r2SCAN+U gives TlNiTeO6 (P42nm) a distance to the next valence band of its spin of 0.04 eV.
r2SCAN+U predicts that ScVF6 (Fm-3m) has a distance to the next valence band of its spin of 0.01 eV.
r2SCAN+U gives monoclinic ilvaite CaFe3Si2O8(OH) a distance to the next valence band of its spin of 0.00 eV.
DFT (r2SCAN) gives Nd2Mn3Sb4S12 (P-1) a distance to the next valence band of its spin of 0.09 eV.
DFT (r2SCAN) predicts that Y2ZnRhO6 (P21/c) has a distance to the next valence band of its spin of 0.00 eV.
DFT (r2SCAN) predicts that Ba3CdRe2O9 (P-3m1) has a distance to the next valence band of its spin of 0.00 eV.
r2SCAN+U predicts that CaV3O7 (Pnma) has a distance to the next valence band of its spin of 0.00 eV.
r2SCAN+U predicts that NH4NaMnP2O7·3H2O (Cc) has a distance to the next valence band of its spin of 0.13 eV.
r2SCAN+U predicts that Sr12Ti8O27 (P-1) has a distance to the next valence band of its spin of 0.00 eV.
r2SCAN+rVV10 predicts that C36H30Br2MnO2P2 (P1) has a distance to the next valence band of its spin of 0.13 eV and a distance to the valence top of the other spin of 0.97 eV.
r2SCAN+U predicts that Fe(NH3)2PO4 (Pnma) has a distance to the next valence band of its spin of 0.00 eV.
r2SCAN+U predicts that CdCo2F6 (P-31m) has a distance to the next valence band of its spin of 0.00 eV.